barium [No. 229]
functional: r2SCAN meta-GGA
unit cell volume: 130.2 Å³
number of atoms in the cell: 2

ZrNb [No. 129]
functional: r2SCAN meta-GGA
unit cell volume (4 atoms): 82.36 Å³

Zn<sub>3</sub>CdSSe<sub>2</sub>Te [No. 46]
functional: Stillinger-Weber (force field)
unit cell volume (32 atoms): 789.4 Å³

LiSn2As3 [Cmc21]
functional: r2SCAN meta-GGA
unit cell volume (Z = 4): 651.8 Å³